At the DFT-PBEsol level, W3Nb [No. 225] shows a volume of the conventional unit cell (16 atoms) of 256.3 Å³.

According to hybrid DFT (HSE06), VHfO4 [No. 109] has a cell volume V of 267.8 Å³ and a number of atoms in the cell of 24.

According to hybrid DFT (HSE06), Cd2K2STeSe [No. 8] has a unit-cell volume (Z = 2) of 451.4 Å³.

At the DFT-PBE level, YFe6GaGe5 [P6mm] shows a conventional cell volume (Z = 1) of 182.9 Å³ and a volume per atom of 14.07 Å³.

According to DFT (r2SCAN), UFe2O6 [No. 14] has a unit cell volume (18 atoms) of 232.7 Å³.

At the EAM (force field) level, Cu3W [No. 71] shows a cell volume of 106.5 Å³ and a number of atoms in the cell of 8.

At the revPBE+D3 level, calcium metatantalate [No. 62] shows a unit cell volume of 449.3 Å³, a number of formula units Z of 4 and a volume per atom of 12.48 Å³.

At the DFT (r2SCAN) level, Sc3Au2Zn [P-3m1] shows a unit cell volume (12 atoms) of 229.4 Å³.